First-principles data

With PBEsol on HSE06 bands+SOC, we obtain for holes in monoclinic HfO2 (P21/c) (remark: At their thermal speed the carriers would travel less than 0.5 nm between collisions, so transport in bands, which the calculation assumes, doesn't hold) a multivalley density of states effective mass (300 K) of 3.6 m_e, an effective density of states (300 K) of 17 ×10¹⁹ per cm³, a modelled thermoelectric power at 1 × 10¹⁸ carriers/cm³ and 300 K of 610 uV/K, a highest model-predicted power factor (PF) at 300 K of 3.6 μW/(cm K²), a high-frequency dielectric constant of 4.20 and a static dielectric constant ε_0 of 18.9. With PBEsol, we obtain for a neutral C interstitial in Sc2Hf2N3 (P-1) (28-atom cell, from the pure elements) a formation energy of -1.69 eV. With r²SCAN+rVV10, we obtain for Cs2HgS2 (I4/mmm) a heat of formation of -1.02 eV atom⁻¹. With PET-OMat-S (machine-learned potential), we obtain for the (100) surface of FeIrPt6 (I4/mmm) (3.9 Å film) a surface formation energy of 2.06 J m⁻². With r²SCAN+rVV10, we obtain for LiLuCl4 (P2/c) an E_above_hull of 5 meV per atom, a crystal binding energy relative to isolated atoms of 4.36 eV atom⁻¹ and a ρ_calc of 3.87 g/cm^3. With r2SCAN, we obtain for a (011̄1)-oriented surface of Dy₂Fe₁₄Al₃ (R3̄m, no. 166) a surface formation energy of 1.90 J m⁻². Calculations on C₁₆H₁₄NPS₂ (Pc, no. 7) with r²SCAN+rVV10 yield a m_h* at 8° from [101] of 16 m_e and a m_h* at 12° from [101̄] of 24 m_e. Calculations on Ta₃W₅ (Pmm2, no. 25) with PBEsol yield a θ_D from elastic constants of 299.2 K. Calculations on holes in Ca2GeSiN4 (I-4) with r²SCAN+SOC yield a maximum power factor divided by relaxation time at 300 K of 34 ×10¹⁰ W/(m K² s), a maximum power factor divided by relaxation time at 600 K of 48 ×10¹⁰ W/(m K² s) and a maximum power factor divided by relaxation time at 900 K of 48 ×10¹⁰ W/(m K² s). With r²SCAN+rVV10, we obtain for P4/nmm ZrSiSe(001) on Pnma SrCO3(101) (remark: this method failed a lab check: work of separation) a W_sep of 0.27 J m⁻². With r2SCAN, we obtain for Cs₂NpF₆ (P3̄m1, no. 164) a K/G of 2.06, a longitudinal sound velocity v_L of 2.65 km s⁻¹, a shear-wave speed c_s of 1.44 km s⁻¹, a mean sound speed of 1.60 km s⁻¹, a T_D of 174 K and a minimum lattice thermal conductivity κ_min of 0.41 W/m·K. Calculations on Ga₃Al (Cmmm, no. 65) with r2SCAN (remark: elastically unstable) yield a C44 of 12.4 GPa, a C55 of -1.3 GPa and a C66 of 9.9 GPa. With r2SCAN, we obtain for Zr₃TiBi₂ (Immm, no. 71) an absolute local spin moment on Ti including SOC of 0.97 Bohr magnetons. Calculations on TiPdGe (P-6m2) with r2SCAN yield a heat of formation of -0.66 eV atom⁻¹. Calculations on PdSb on GaN(0001) with r²SCAN with HSE06 band edges (remark: this method failed its lab check) yield an electron Schottky barrier of 0.90 eV and a hole Schottky barrier of 2.25 eV. Calculations on Al-site Rh (RhAl) in sapphire (Al₂O₃) with the study of a defect (r²SCAN, along one configuration coordinate) yield a FWHM of the defect emission band at 300 K of 0.84 eV and a defect electron-phonon coupling strength (Huang-Rhys S) of 19.4.